First-principles data

Within LDA, the Sr-Ag-Al compound SrAg2Al3 (#191) is found to have a volume of the unit cell of 114.6 Å³ and a number of atoms in the cell of 6.